With r2SCAN meta-GGA, we obtain for ordered Hf0.25Zr0.5Ti0.25N (#10) a Hf 5d PDOS at EF (states/eV/Hf atom) of 0.32, a Zr 4d PDOS at EF (states/eV/Zr atom) of 0.48, a Ti 3d PDOS at EF (states/eV/Ti atom) of 1.02 and a N 2p PDOS at EF (states/eV/N atom) of 0.11. Calculations on MgPd2In3 intermetallic (#63) with r2SCAN meta-GGA yield a Pd 4d PDOS at EF (states/eV/Pd atom) of 0.13, an In 5s PDOS at EF (states/eV/In atom) of 0.048 and an In 5p PDOS at EF (states/eV/In atom) of 0.24.